Computed values

Within r2SCAN+rVV10, Fm-3m NdSb(100) on Pm-3m SrTiO3(100) is found to have a minimum atom–atom distance between film and substrate of 2.45 angstrom and a dipole potential step across the interface of -0.10 eV.

Within r2SCAN+rVV10, the I4_1/amd Sn(110)/P-1 HfZrO4(110) [baddeleyite (110)] interface, lattice match 2 is found to have a minimum atom–atom distance between film and substrate of 2.10 angstrom and a dipole potential step across the interface of 1.15 eV.

Within r2SCAN+rVV10, the Fd-3m Pd13Te3(100)/I4/mmm Sr2ZnN2(001) interface is found to have a minimum atom–atom distance between film and substrate of 2.06 angstrom and a dipole potential step across the interface of 3.13 eV.

Within r2SCAN+rVV10, the Ima2 Sr2In2O5(100)/F-43m AlAs(110) interface is found to have a minimum atom–atom distance between film and substrate of 1.67 angstrom.

Within r2SCAN+rVV10, the I4/mmm TiGa3(112)/R-3m Sb2Te3(0001) interface is found to have a minimum atom–atom distance between film and substrate of 2.78 angstrom and a dipole potential step across the interface of -0.13 eV.

Within r2SCAN+rVV10, Ima2 Ca2Ga2O5(010) on R3c BiAlO3(11-20) is found to have a minimum atom–atom distance between film and substrate of 1.85 angstrom.

Within r2SCAN+rVV10, the R-3c AlF3(0001)/P6_3/mmc WS2(0001) interface is found to have a minimum atom–atom distance between film and substrate of 2.93 angstrom and a dipole potential step across the interface of -0.0602 eV.

Within r2SCAN+rVV10, the P-4m2 AlGaAs2(001) [zincblende (100)]/I-42d CdSnP2(100) interface, lattice match 4 is found to have a d_min across the interface of 2.34 angstrom.

Within r2SCAN+rVV10, the Fm-3m LaTe(100)/P-43m Cu3NbS4(110) interface is found to have a minimum atom–atom distance between film and substrate of 2.53 angstrom.

Within r2SCAN+rVV10, the Pm-3m VIr3(110)/R-3m SrCN2(01-12) interface is found to have a minimum atom–atom distance between film and substrate of 2.02 angstrom and a dipole potential step across the interface of 2.05 eV.

Within r2SCAN+rVV10, the I4/mmm TiH2(101)/I-42d ZnGeP2(101) interface is found to have a minimum atom–atom distance between film and substrate of 1.88 angstrom and a dipole potential step across the interface of -0.316 eV.

the I4_1md TaAs(001)/P2_13 RuGe(100) interface was studied in r2SCAN+rVV10, where its minimum atom–atom distance between film and substrate equals 2.57 angstrom.

Fm-3m Ag(110) on P42/mnm GeO2(110), fit 2 was studied in r2SCAN+rVV10, where its minimum atom–atom distance between film and substrate equals 2.23 angstrom and its dipole potential step across the interface equals -1.51 eV.

Within r2SCAN+rVV10, the P6_3/mmc Ta2GaC(0001)/P-3m1 ZrS2(0001) interface is found to have a minimum atom–atom distance between film and substrate of 2.38 angstrom and a dipole potential step across the interface of -0.45 eV.

the Fm-3m Au(111)/R-3m RbErS2(0001) interface, lattice match 2 was studied in r2SCAN+rVV10, where its minimum atom–atom distance between film and substrate equals 3.44 angstrom and its dipole potential step across the interface equals 3.41 eV.

the Pm-3m CoAl(110)/Fm-3m Ba2MgWO6(110) interface was studied in r2SCAN+rVV10, where its minimum atom–atom distance between film and substrate equals 1.91 angstrom and its dipole potential step across the interface equals 1.96 eV.

Within r2SCAN+rVV10, the Fd-3m YRh2(110)/P2_1/m ZrSe3(001) interface is found to have a minimum atom–atom distance between film and substrate of 2.54 angstrom and a dipole potential step across the interface of -0.802 eV.

the I4/mmm NbPd3(112)/P6_3/mmc WS2(0001) interface was studied in r2SCAN+rVV10, where its minimum atom–atom distance between film and substrate equals 2.49 angstrom and its dipole potential step across the interface equals 0.28 eV.

Within r2SCAN+rVV10, P41212 SiO2(100) on P2/c MgWO4(010) is found to have a minimum atom–atom distance between film and substrate of 1.69 angstrom.

Ccce AuSn4(010) on P21/c ZrO2(11-1) was studied in r2SCAN+rVV10, where its minimum atom–atom distance between film and substrate equals 2.13 angstrom and its dipole potential step across the interface equals 0.503 eV.

Within r2SCAN+rVV10, the Pmmn RuB2(001)/P4_2/mnm MgH2(100) interface is found to have a minimum atom–atom distance between film and substrate of 1.67 angstrom and a dipole potential step across the interface of -0.591 eV.

Within r2SCAN+rVV10, the Pnma Ni2Si(101)/Pnma SrHfO3(001) interface is found to have a minimum atom–atom distance between film and substrate of 1.71 angstrom and a dipole potential step across the interface of 1.61 eV.

Within r2SCAN+rVV10, P63/mmc Zr(0001) on F-43m BAs(111)A, fit 3 is found to have a minimum atom–atom distance between film and substrate of 2.30 angstrom and a dipole potential step across the interface of 0.671 eV.

the Fm-3m InTe(111)/Fm-3m CdF2(111) interface was studied in r2SCAN+rVV10, where its minimum atom–atom distance between film and substrate equals 2.19 angstrom and its dipole potential step across the interface equals -0.351 eV.